First-principles data

DFT (r2SCAN) run on BaMg3In in I4mm finished: total spin moment = 0.00 μB/formula unit
DFT (r2SCAN) run on Ti6AgAu in Pm-3 finished: total spin moment = 0.00 μB/formula unit
r²SCAN+rVV10 run on Ca3SnI8 in R-3m finished: total spin moment = 0.00 μB/formula unit
DFT-PBE run on Na2CrSiSe4 in Pc finished: total spin moment = 0.00 μB/formula unit
DFT (r2SCAN) run on KBa3BiZn2Ge3O14 in P21 finished: total spin moment = 0.00 μB/formula unit
DFT-PBEsol run on AuNi2VS4 in P-42m (remark: another spin order may be lower) finished: total spin moment = 1.38 μB/formula unit
r²SCAN+U run on Ca3Cu3(AsO4)4 in C2 finished: total spin moment = 1.00 μB/formula unit
DFT (r2SCAN) run on Ba3Al2Si2 in Immm finished: total spin moment = 0.00 μB/formula unit